[r2SCAN and r2SCAN+rVV10] Janus SnSeS in P3m1: largest linear electro-optic coefficient = 1.64 pm/V, (n³r)_max = 39.2 pm/V, largest electro-optic n³r normalised to the permittivity along the field = 3.02 pm/V
[r2SCAN+U] Cs3NpF6 in C2/m: onset of opposite-spin states below the top of the valence band = 4.88 eV, E_CBM(opposite spin) − E_CBM = 0.09 eV
[r2SCAN] Y3Ir3Al in Cmcm: CIE L* = 76, a* value = 4, color parameter b* = 5, CIELAB chroma C* = 7
[MGGAC] orthorhombic In₄AlP₄Sb in Imm2, orthorhombic: effective mass of electrons = 0.15 m0
[PET-MAD-S 1.6 (machine-learned potential)] tetragonal tungsten digermanide in I4/mmm, tetragonal, under uniaxial strain of +1% in the [110] direction: softest optical mode frequency at q = 0 (negative if unstable) = 157.1 cm-1
[r2SCAN] orthorhombic zirconium copper silicide (Zr₃Cu₄Si₄) in Immm, orthorhombic: average net Bader charge per Zr atom = 1.53 e, average net Bader charge per Cu atom = -0.40 e, average net Bader charge per Si atom = -0.75 e
[r2SCAN] Sr7H12At2 in P-6: theoretical smallest direct band-gap energy Eg,dir = 4.04 eV, bandgap calculated with spin–orbit coupling (SOC) = 3.33 eV, theoretical smallest same-k valence-to-conduction gap with SOC = 3.74 eV
[r2SCAN+U] monoclinic Np₂O₂Cl₄F in C2/m, monoclinic: occupation n_6d per Np atom = 1.5, barycentre of the filled part of the Np 6d band referenced to the valence band edge Ev = -3.25 eV, occupation n_5f per Np atom = 3.7, barycentre of the filled part of the Np 5f band referenced to the valence band edge Ev = -1.28 eV, occupation n_2p per O atom = 4.3, barycentre of the filled part of the O 2p band referenced to the valence band edge Ev = -3.24 eV
[r2SCAN] monoclinic intermetallic HfIr in P2₁/m, monoclinic, nonmagnetic calculation: mass density = 17.45 g/cm^3, cohesive energy of the solid = 7.75 eV/atom, DOS at the Fermi level = 0.418 per eV per atom
[r2SCAN] trigonal strontium zinc tantalate(101̄1) surface in P3̄m1, trigonal, top layer a half layer of ZnO₂, then SrO, from the bulk band edges: surface ionization potential (IP) = 5.88 eV
[r2SCAN+rVV10 with HSE06 band edges] tetragonal SnO₂ (110)/orthorhombic Ca₂SnO₄ (101) interface: VBM of the film relative to the substrate = -1.60 eV, CBM of the film relative to the substrate = -3.22 eV
[r2SCAN] tetragonal calcium carbide (Ca₂C) in P4₂/mnm, tetragonal: theoretical bandgap energy = 0.00 eV
[r2SCAN] tetragonal intermetallic FeCo₂Al₃ in P4/mmm, tetragonal (remark: The state that began with all its spins parallel has moments of quite other sizes, and lies 19 meV per spin above this order in r2SCAN, which is far more than in the model. So its spins don't follow the model, and none of these values can be relied on): mean combined spin moment of each Fe atom and the polarization it induces = 2.08 μB, mean combined spin moment of each Co atom and the polarization it induces = 0.45 μB
[Boltzmann equation in r2SCAN, with Hg's mass set to 65.4] orthorhombic mercury zinc sulfide (Hg₂ZnS₃) in Cmc2₁, orthorhombic, temperature: 300, mass of: Hg, mass: 65.4: κl,avg (300 K, BTE, r2SCAN, mass of one element modified) = 1.64 W/(m K), lattice thermal conductivity along the most conductive direction at 300 K (BTE, r2SCAN, atomic mass of one element changed) = 1.73 W/(m K), lowest directional κL at 300 K (r2SCAN, phonon BTE, mass of one element altered) = 1.58 W/(m K), lattice thermal conductivity anisotropy κ_max/κ_min at 300 K with one element's mass changed (BTE, r2SCAN) = 1.10, κ_lat (avg., isotopically pure, 300 K, r2SCAN-BTE, mass of one element modified) = 1.64 W/(m K), mean phonon Γ/ω at 300 K (r2SCAN BTE, atomic mass of one species altered) = 5.56 %
[PBEsol] CdBr2 in Fm-3m (remark: without LO-TO splitting): highest optical phonon frequency at Γ = 120 cm-1
[GW (G₀W₀@r2SCAN)] monoclinic BaY₂Si₃O₁₀ in P2₁/m, monoclinic: theoretical bandgap energy = 7.77 eV